- TbAgSe2 (I4_1md): r2SCAN meta-GGA (remark: 4f levels left out) P_sp 10.6 μC cm⁻², upper-bound estimate of the polarization reversal barrier E_b 2.9 meV/atom, polar double-well depth (upper bound) 2.9 meV/atom, intrinsic coercive field E_c (upper bound) 2.7 MV/cm, E_nonpolar − E_polar 2.9 meV/atom
- ordered Mg0.5Zn0.5Se (P3m1): r²SCAN+rVV10 P_sp 55.1 μC cm⁻², upper-bound estimate of the polarization reversal barrier E_b 128 meV/atom, polar double-well depth (upper bound) 128 meV/atom, intrinsic coercive field E_c (upper bound) 33.5 MV/cm, E_nonpolar − E_polar 128 meV/atom